Simulation summary

Crystal	Symmetry	Functional	Result
Hf3Au4Sn4	#121	r²SCAN	Hf 5d orbital occupancy per atom 3.0; band center ε_5d − E_VBM of occupied Hf states -2.72 eV; Au 5d orbital occupancy per atom 9.4; band center ε_5d − E_VBM of occupied Au states -5.76 eV; Sn 5s orbital occupancy per atom 1.5; band center ε_5s − E_VBM of occupied Sn states -7.66 eV
orthorhombic Bi4Ti3O12	#41	r²SCAN	Bi 6s orbital occupancy per atom 1.8; band center ε_6s − E_VBM of occupied Bi states -8.05 eV; Bi 6p orbital occupancy per atom 1.3; band center ε_6p − E_VBM of occupied Bi states -3.64 eV; Ti 3d orbital occupancy per atom 2.0; band center ε_3d − E_VBM of occupied Ti states -3.19 eV
Ca2ZrIr4Ge3	#115	r²SCAN	Zr 4d orbital occupancy per atom 3.0; mean energy of the filled zirconium 4d states measured from the Fermi level -3.06 eV; Ir 5d orbital occupancy per atom 8.2; mean energy of the filled iridium 5d states measured from the Fermi level -3.01 eV; Ge 4s orbital occupancy per atom 1.5; mean energy of the filled germanium 4s states measured from the Fermi level -9.64 eV
Ba2Cu2PuSe5	#12	r2SCAN+rVV10	Ba 5p orbital occupancy per atom 6.0; band center ε_5p − E_VBM of occupied Ba states -12.97 eV; Cu 3d orbital occupancy per atom 9.7; band center ε_3d − E_VBM of occupied Cu states -2.17 eV; Pu 6d orbital occupancy per atom 2.5; Pu 5f orbital occupancy per atom 5.2
MnRhZn	Cm	r²SCAN	Mn 3d orbital occupancy per atom 5.6; mean energy of the filled manganese 3d states measured from the Fermi level -3.10 eV; Rh 4d orbital occupancy per atom 8.6; mean energy of the filled rhodium 4d states measured from the Fermi level -2.57 eV; Zn 3d orbital occupancy per atom 10; mean energy of the filled zinc 3d states measured from the Fermi level -7.45 eV
Ba2GeTe2S2	#11	r2SCAN+rVV10	Ba 5p orbital occupancy per atom 6.0; band center ε_5p − E_VBM of occupied Ba states -12.84 eV; Ge 4s orbital occupancy per atom 1.3; band center ε_4s − E_VBM of occupied Ge states -9.74 eV; Ge 4p orbital occupancy per atom 2.4; Te 5s orbital occupancy per atom 1.8
Ag3V4O12	#1	r²SCAN	Ag 4d orbital occupancy per atom 9.6; band center ε_4d − E_VBM of occupied Ag states -2.32 eV; V 3d orbital occupancy per atom 2.9; band center ε_3d − E_VBM of occupied V states -4.23 eV; O 2p orbital occupancy per atom 4.8; band center ε_2p − E_VBM of occupied O states -3.54 eV
Y4RhTe2S	#10	r2SCAN+rVV10	Te 5p orbital occupancy per atom 4.6; mean energy of the filled tellurium 5p states measured from the Fermi level -3.83 eV; S 3p orbital occupancy per atom 4.7; mean energy of the filled sulfur 3p states measured from the Fermi level -5.11 eV